First-principles data

We ran HSE06 on the Sc_Y defect in a-Y2O3 (remark: this method missed its lab check; a learned potential made the glass; only 3 of 6 sites gave a value) and found that its standard deviation over sites of the vertical level above valence band (charge +1 to 0) is 0.33 eV.

We ran HSE06 on the Ba_La defect in a-La2O3 (remark: this method missed its lab check; a learned potential made the glass) and found that its standard deviation over sites of the vertical level above valence band (charge 0 to -1) is 0.39 eV.

We ran HSE06 on Ir on Al's site in amorphous Al2O3 (remark: this method missed its lab check; a learned potential made the glass) and found that its standard deviation over sites of the vertical level above valence band (charge +2 to +1) is 0.56 eV, its standard deviation over sites of the vertical level above valence band (charge +1 to 0) is 0.27 eV, its standard deviation over sites of the vertical level above valence band (charge 0 to +1) is 0.24 eV, its standard deviation over sites of the vertical level above valence band (charge -1 to 0) is 0.16 eV and its standard deviation over sites of the vertical level above valence band (charge -2 to -1) is 0.33 eV.

When the Ti_Si defect in a-Si3N4 is calculated with HSE06 (remark: this method missed its lab check in oxides; a learned potential made the glass; only 3 of 6 sites gave a value), the standard deviation over sites of the vertical level above valence band (charge +1 to 0) is 0.05 eV.

When Ir on Si's site in amorphous SiO2 is calculated with HSE06 (remark: this method missed its lab check; a learned potential made the glass; HSE06 spreads holes too much in silica), the standard deviation over sites of the vertical level above valence band (charge +1 to 0) is 0.58 eV, the standard deviation over sites of the vertical level above valence band (charge 0 to +1) is 0.42 eV, the standard deviation over sites of the vertical level above valence band (charge 0 to -1) is 0.11 eV, the standard deviation over sites of the vertical level above valence band (charge -1 to 0) is 0.12 eV and the standard deviation over sites of the vertical level above valence band (charge -2 to -1) is 0.83 eV.